DFT-PBEsol gives CoPS in Pmn21 an atomic volume of 13.0 Å^3/atom. optB88-vdW predicts that hexagonal Li₂Ca₂SbBi in P-6m2, no. 187 has an atomic volume of 25.3 Å^3/atom.